Within r²SCAN+rVV10, (NO2)BiF6 (Cmmm) is found to have an electron effective mass along the c axis of 0.87 m_e, an electron mass parallel to the b-axis of 0.99 m_e and an electron effective mass along a of 1.2 m_e.

Cs3Fe2Cl9 (P63/mmc) was studied in r²SCAN+U+rVV10, where its effective mass of electrons in the (001) plane equals 30 m_e and its electron effective mass along the c axis equals 25 m_e.

Within r²SCAN+rVV10, FrAt2 (C2/m) is found to have a [101]-direction electron mass of 0.077 m_e, an electron mass parallel to the b-axis of 10 m_e and a me* (2° from [10−1]) of 13 m_e.

Na3Ta2NbN6 (C2/m) was studied in r²SCAN, where its electron mass parallel to the b-axis equals 0.58 m_e, its electron effective mass along a equals 0.59 m_e and its electron effective mass perpendicular to the ab plane equals 1.1 m_e.